Crystal & Symmetry & System & Method & Result \\
\hline
A15 Mo₃Sn & Pm3̄n & - & OFR2 & formation energy 0.05 eV per atom \\
ReTc₂Se₄ & P1 & - & r²SCAN & states at the Fermi level per eV per atom of its element (Re 5d) 0.24; states at the Fermi level per eV per atom of its element (Tc 4d) 0.41; states at the Fermi level per eV per atom of its element (Se 4p) 0.063 \\
YTiNO₂ & I2₁2₁2₁ & - & HSE06 & lattice constant a 5.436 Å; lattice constant b 5.473 Å; lattice constant c 7.639 Å; density 5.342 g/cm³; mean distance to the nearest neighbour 2.024 Å \\
Pt₃SSe₃Te₂ & Cm & Sb_Te (site 2 of 2), 1 out of 12 & rVV10 & substitution energy -0.08 eV \\